Computed values

hybrid DFT (HSE06) gives Ga4C3 in R-3m (+1.6% biaxial strain in the (0001) plane) a lattice constant a of 3.427 Å, a lattice constant c of 26.09 Å, a density of 5.913 g/cm³, a mean distance to the nearest neighbour of 2.020 Å, a shortest distance from Ga to its first shell of neighbours of 1.977 Å and a longest distance from Ga to its first shell of neighbours of 2.223 Å.